Simulation summary

compound	symmetry	case	method	remark	result
Sr3Co2O4Cl2	-	thin (101)-oriented layer, with a thickness of about 8 Å	r2SCAN	-	calculated bandgap energy 0.00 eV
Zr4Si3Ge5	Cm	-	r2SCAN	-	heat of formation -0.63 eV per atom
La3ZnIn2	P4/mmm	-	PET-MAD-S 1.6 (machine-learned potential)	-	bulk modulus B_0 41 GPa
Sr8Ga2Sn	C2/m	-	r2SCAN	metallic, and in good metals electrons carry most of the heat	K/G 1.68; longitudinal wave speed c_L 3.10 km s⁻¹; transverse elastic wave velocity v_t 1.79 km s⁻¹; average acoustic velocity 1.98 km s⁻¹; Debye temperature (Θ_D) 174 K; minimum lattice thermal conductivity κ_min 0.32 W m⁻¹ K⁻¹
TlAgTe3	C2/c	-	r2SCAN+rVV10	-	m*_DOS (electrons) 1.4 m₀; electron effective density of states (Nc) at 300 K 4.3e+19 cm⁻³; energy of the next conduction band above the lowest one 0.00 eV; m_h 0.37 m₀; density of states effective mass of holes 0.75 m₀; effective density of states at the valence band edge at 300 K 1.6e+19 cm⁻³
amorphous Ge28Si24As8Se40	-	-	r2SCAN+rVV10	a learned potential made the glass	density 4.155 g/cm^3; Young modulus 39.460 GPa; mean coordination number (MCN) 3.123; average bond length 2.405 Å; ΔE_f -0.134 eV per atom
AuInSn	P42/mmc	-	r2SCAN	-	atomic volume 24.4 A^3/atom
Li3Pb2US6	C2/m	-	r2SCAN	-	spacing between the uppermost valence band and the next one of like spin 0.03 eV
C6H10N4O6	C2/c	-	r2SCAN+rVV10	-	electron effective mass at 2° from the c axis 11 m₀; conduction-band effective mass along b 26 m₀; electron effective mass m* along a direction tilted 2° from the reciprocal axis a* 44 m₀
Fr2Tl3Br5	C2/m	-	r2SCAN+rVV10	-	energy offset between the first and second valence bands 0.11 eV
Ta2NbSe4S2	P3m1	-	r2SCAN+rVV10	-	Ta-5d N(E_F) per eV per Ta atom 0.79; Nb-4d N(E_F) per eV per Nb atom 1.53; Se-4p N(E_F) per eV per Se atom 0.13; S-3p N(E_F) per eV per S atom 0.16
MgHfNi2Bi2	I-42d	-	r2SCAN	-	ab-plane hole mass 0.32 m₀; m*_h,∥c 0.13 m₀
Al4ZrTiO10	Amm2	-	HSE06+BSE	-	binding energy E_b of the lowest-energy direct exciton 1.291 eV; first bright exciton energy E_X 4.180 eV; BSE refractive index at 589 nm 2.007
Ba2CaO3	P-3m1	interstitial Ag	r2SCAN, against HSE06's band edges	-	depth of the deepest CTL from the closest band edge 0.85 eV
zirconium trisulphide (ZrS3)	P21/m	(001) surface plane, top layer 2 S, then Zr, from the bulk band edges	HSE06	-	surface ionization potential (IP) 6.61 eV
MgAu3Al2	P4/mmm	-	r2SCAN	-	ħω_p 8.05 eV; RMS Fermi velocity 12.6 ×10⁵ m/s; bulk resistivity × electron mean free path 9.93 ×10⁻¹⁶ Ω m²; lowest free-carrier plasma energy 7.50 eV; largest intraband plasma frequency 8.32 eV; ρλ along the most favorable axis 9.39 ×10⁻¹⁶ Ω m²